{"compound": "Co5FeGe2", "space_group": "P4/mmm", "method": "r²SCAN", "conventional cell volume (Z = 1) [Å³]": 91.12}
{"compound": "Ga3InP4", "space_group": "P3m1", "method": "PBEsol", "volume of the conventional unit cell [Å³]": 170.7, "number of formula units Z": 1}
{"compound": "BaNa3O8", "space_group": "I4/mmm", "method": "r²SCAN", "unit-cell volume (24 atoms) [Å³]": 337.4}
{"compound": "O6Re2Si", "space_group": "P-31m", "method": "PBEsol", "unit cell volume [Å³]": 82.62, "number of atoms in the cell": 9}